Simulation summary

B1 MgSe by r²SCAN+D3(BJ)-ATM -> volume of the unit cell 161.4 Å³, number of formula units Z 4, volume per atom 20.17 Å³
In6AlGaTe7S (Cm) by MACE-MPA-0 (machine-learned potential) -> unit cell volume (32 atoms) 1055 Å³
ScBi2FeO6 (R3) by MACE-MPA-0 (machine-learned potential) -> cell volume V (hexagonal axes, Z = 3) 410.1 Å³
body-centered cubic Au by EAM (force field) -> unit-cell volume 34.51 Å³, number of atoms in the cell 2
Ni2AuCuIn8 (P422) by DFT-PBEsol -> conventional cell volume 229.7 Å³, number of formula units Z 1
RbBa3NbO6 (R-3c) by DFT (r2SCAN) -> unit-cell volume (hexagonal axes, 66 atoms) 1179 Å³
Mo3As2P (P-62c) by rev-vdW-DF2 -> unit cell volume (Z = 2) 187.7 Å³
Pr2Te4O11 (C2/c) by HSE06+D3 -> volume of the conventional unit cell 1019 Å³, number of atoms in the cell 68